DFT results

CdBeO₂ (P4₁2₁2, No. 92) by r²SCAN => cell volume V 170.6 Å³, number of formula units Z 4, volume per atom 10.66 Å³
Pd₈CuAg₅Hg₂ (I4/mmm, No. 139) by r²SCAN => volume of the conventional unit cell 514.2 Å³, number of atoms in the cell 32
ZnHfO₃ (R-3, No. 148) by HSE06+D3 => unit-cell volume (hexagonal axes, Z = 6) 340.5 Å³
Hf₃Sn (Cmcm, No. 63) by r²SCAN => volume of the unit cell (16 atoms) 343.2 Å³